Computed values

r2SCAN meta-GGA gives Y2Ir5InGa2 in P4/mbm a states at Fermi level with spin-orbit coupling of 0.43 per eV per atom.
r2SCAN meta-GGA predicts that orthorhombic Ga3YSr in Cmcm has an absorption of a small sphere in water (400 to 700 nm) of 18 μm²/μm³ and an absorption of a small sphere in water (700 to 1350 nm) of 6.0 μm²/μm³.
r2SCAN+rVV10 with HSE06 band edges gives a face-centered cubic Au(110) contact on emplectite BiCuS2(001) (remark: this method failed a lab check: a barrier's change between two metals on one substrate) an electron barrier of -0.143 eV and a hole barrier of 1.35 eV.
r2SCAN meta-GGA predicts that trigonal Sn2AgCoSc2 in P3m1 has a shear modulus of 43.9 GPa, a Young's modulus of 112 GPa, a Poisson ratio of 0.27, a density of 6.82 g/cm³, a hydrostatic bulk modulus of 79.4 GPa and a universal anisotropy index of 0.50.
r2SCAN+U gives tetragonal Cr4RbO8 in I4/m an interband ε2 (3 eV) of 0.61 and an interband ε2 (5 eV) of 6.9.
r2SCAN meta-GGA predicts that monoclinic SnAu2Pd8 in C2/m has a volume of 15.7 Å³ per atom.
r2SCAN and HSE06 predicts that hexagonal GaNiEr3S7 in P63 has a largest shear thickness coupling k2 of 2.2 %, a largest clamped film e31f of 0.44 C/m² and a largest harvesting figure of 1.5 GPa.
r2SCAN meta-GGA predicts that cubic ZnTi3N in Pm-3m has a unscreened plasma energy of free electrons of 3.13 eV, a lowest plasmon of 15.37 eV, a sunlight absorbed by an opaque piece of 47 %, a daylight through a 10 nm film of 20 % and a mean interband ε2 from 800 to 2500 nm of 23.
r2SCAN+U+rVV10 predicts that RbFe2AuBr8 in P-1 has an electron density of states mass of 9.0 m_e, an effective density of conduction states at 300 K of 6.8e+20 per cm³, a distance to the next conduction band of its spin of 0.00 eV, a hole mass of 9.4 m_e, a hole density of states mass of 8.7 m_e and an effective density of valence states at 300 K of 6.5e+20 per cm³.
r2SCAN meta-GGA gives cubic BiFe4Sb12 in Im-3 a states at Fermi level with spin-orbit coupling of 0.32 per eV per atom.
r2SCAN+rVV10 gives orthorhombic C24H8 in Cmc21 an electrons per atom (filled shells, C 2p) of 3.1, a band centre from the valence band top (filled shells, C 2p) of -5.85 eV, an electrons per atom (filled shells, H 1s) of 0.6 and a band centre from the valence band top (filled shells, H 1s) of -6.44 eV.
r2SCAN + SOC predicts that conduction-band electrons in orthorhombic InBiTe in Pnma (remark: The undoped crystal's own electrons and holes change the coefficient by 10 μV/K or more up to 10¹⁹ per cm³ at 600 K and up to 10¹⁹ at 900 K, and the second set's often at heavier doping and lower temperature too. Those values hang on the gap, and on giving electrons and holes the same relaxation time. r2SCAN usually makes a gap too narrow. HSE06 gives these bands a gap of 0.37 eV) has a Seebeck coefficient at 600 K (doping 1e+18 per cm³) of -174 μV/K, a Seebeck coefficient at 600 K (doping 1e+19 per cm³) of -280 μV/K, a Seebeck coefficient at 600 K (doping 1e+20 per cm³) of -151 μV/K and a Seebeck coefficient at 600 K (doping 1e+21 per cm³) of -62 μV/K.
r2SCAN meta-GGA predicts that orthorhombic SeO2 in P212121 (remark: signs depend on the cell's orientation) has a second-harmonic coefficient (d14) of -5.26 pm/V.
r2SCAN meta-GGA predicts that a random substitutional alloy of HfxV1−xN (x = 0.5) in Fm-3m has a mixing energy of -46.3 meV/atom, an interaction parameter of -0.370 eV per shared site, a density of 10.04 g/cm³ and a volume above Vegard's law of 4.4 %.
strained cells' levels (r2SCAN, without spin-orbit coupling) gives trigonal Au3AsS3 in P-3m1 an electrons' deformation potential of 1.5 eV.
r2SCAN with HSE06 band edges predicts that La on Sc's site in orthorhombic LaScO3 in Pnma (in the growth that favours it most) has a formation energy with Fermi level at valence band top (charge +2) of 1.39 eV, a formation energy with Fermi level at valence band top (charge +1) of 1.08 eV and a formation energy with Fermi level at valence band top (charge 0) of 1.77 eV.
r2SCAN+rVV10 gives orthorhombic Sc3BiS6 in Pnma a density of 4.06 g/cm³ and a cohesive energy of 5.10 eV/atom.
r2SCAN+DMFT at 600 K, paramagnetic predicts that triclinic Cu3Ag2O6 in P-1 has a mass enhancement by DMFT of 1.16, an electronic heat capacity coefficient γ by DMFT, per formula unit of 11.1 mJ/(mol K²), a largest instantaneous local moment along one axis by DMFT of 0.84 μB, a paramagnet's largest lasting local moment along one axis by DMFT of 0.10 μB and a paramagnet's gap by DMFT of 0.0 eV.
r2SCAN meta-GGA predicts that La at the Hf position adjacent to In at the Hf position in monoclinic HfO2 in P21/c (remark: the host may rearrange around In_Hf–La_Hf(0)) has a metastable transition level above valence band (0/-1) of 0.37 eV.
r2SCAN meta-GGA gives Zr3NbN in Pm-3m a volume of 18.2 Å³ per atom.
r2SCAN+U gives orthorhombic Mn3Sr4O10 in Cmce a mean Bader basin volume (Sr) of 16.1 Å³, a mean Bader basin volume (Mn) of 6.5 Å³ and a mean Bader basin volume (O) of 13.0 Å³.
r2SCAN meta-GGA predicts that monoclinic Ag7Sr3Sb4 in C2/m has a states at the Fermi level per eV per atom of its element (Sr 4d) of 0.14, a states at the Fermi level per eV per atom of its element (Ag 4d) of 0.023, a states at the Fermi level per eV per atom of its element (Sb 5s) of 0.008 and a states at the Fermi level per eV per atom of its element (Sb 5p) of 0.18.
r2SCAN meta-GGA predicts that rhombohedral CrMn3Na4Se8 in R-3m has a magnetisation of 0.51 T and a spin polarisation at Fermi level of 100 %.
r2SCAN meta-GGA gives monoclinic Nb2Se2S in P21/m a field gradient Vzz (S) of 2.16 ×10²¹ V/m², a field gradient's asymmetry (S) of 0.39, a quadrupole coupling size (S) of 3.62 MHz and a highest NQR line (S) of 1.86 MHz.